Computed values

TiTa3Mo2 in P4/mmm, tetragonal by r2SCAN => Drude plasma energy ħΩ_p 5.67 eV, rms electron group velocity at E_F 4.48 ×10⁵ m/s, ρ_0λ product 7.32 ×10⁻¹⁶ Ω m², lowest plasma frequency ω_p 3.85 eV, largest intraband plasma frequency 6.39 eV, electrical resistivity times electron mean free path (ρ·λ) for transport along the best axis 5.72 ×10⁻¹⁶ Ω m²
RbNaPa2S5 in I4/mcm, tetragonal by r2SCAN+rVV10 => Drude plasma energy ħΩ_p 0.23 eV, rms electron group velocity at E_F 0.65 ×10⁵ m/s, ρ_0λ product 662 ×10⁻¹⁶ Ω m², lowest plasma frequency ω_p 0.10 eV, largest intraband plasma frequency 0.27 eV, electrical resistivity times electron mean free path (ρ·λ) for transport along the best axis 490 ×10⁻¹⁶ Ω m²
Nb2PtAu in I4/mmm, tetragonal by r2SCAN => Drude plasma energy ħΩ_p 6.13 eV, rms electron group velocity at E_F 6.26 ×10⁵ m/s, ρ_0λ product 8.81 ×10⁻¹⁶ Ω m², lowest plasma frequency ω_p 5.73 eV, largest intraband plasma frequency 6.33 eV, electrical resistivity times electron mean free path (ρ·λ) for transport along the best axis 7.90 ×10⁻¹⁶ Ω m²
Ca3LaY2Te6 in C2/m, monoclinic by r2SCAN+rVV10 => Drude plasma energy ħΩ_p 3.72 eV, rms electron group velocity at E_F 6.18 ×10⁵ m/s, ρ_0λ product 22.8 ×10⁻¹⁶ Ω m², lowest plasma frequency ω_p 3.02 eV, largest intraband plasma frequency 4.02 eV, electrical resistivity times electron mean free path (ρ·λ) for transport along the best axis 19.6 ×10⁻¹⁶ Ω m²
FeNiP in P-62m by r2SCAN => Drude plasma energy ħΩ_p 1.73 eV, rms electron group velocity at E_F 1.73 ×10⁵ m/s, ρ_0λ product 31.9 ×10⁻¹⁶ Ω m², lowest plasma frequency ω_p 1.71 eV, largest intraband plasma frequency 1.78 eV, electrical resistivity times electron mean free path (ρ·λ) for transport along the best axis 28.0 ×10⁻¹⁶ Ω m²
B2 MgTl by r2SCAN => Drude plasma energy ħΩ_p 9.64 eV, rms electron group velocity at E_F 15.6 ×10⁵ m/s, ρ_0λ product 8.64 ×10⁻¹⁶ Ω m²
Ba2Pd4InGe in P-3m1, trigonal by r2SCAN => Drude plasma energy ħΩ_p 4.75 eV, rms electron group velocity at E_F 6.43 ×10⁵ m/s, ρ_0λ product 15.4 ×10⁻¹⁶ Ω m², lowest plasma frequency ω_p 1.02 eV, largest intraband plasma frequency 5.77 eV, electrical resistivity times electron mean free path (ρ·λ) for transport along the best axis 10.5 ×10⁻¹⁶ Ω m²
Pr3Sn in Pm-3m, cubic by r2SCAN => Drude plasma energy ħΩ_p 4.21 eV, rms electron group velocity at E_F 4.17 ×10⁵ m/s, ρ_0λ product 12.2 ×10⁻¹⁶ Ω m²